Calculated properties

1. MgHg2Se3 (Imm2), Hg on Mg's site, in the growth that favours it most: r2SCAN+rVV10 with HSE06 band edges formation energy with Fermi level in mid gap 0.00 eV